{"compound": "Ca2O2Sb3Sc4", "space_group": "I4/mmm", "method": "r2SCAN meta-GGA", "number of 3d electrons per scandium atom in filled states": 1.8, "band center ε_3d − EF of occupied Sc states [eV]": -2.91, "number of 5s electrons per antimony atom in filled states": 1.6, "band center ε_5s − EF of occupied Sb states [eV]": -10.25, "number of 5p electrons per antimony atom in filled states": 4.4, "band center ε_5p − EF of occupied Sb states [eV]": -3.30}
{"compound": "AgAu6Sn intermetallic", "space_group": "P-6m2", "method": "r2SCAN meta-GGA", "Re(ε) at 633 nm": -18, "imaginary part of the dielectric function at 633 nm": 14}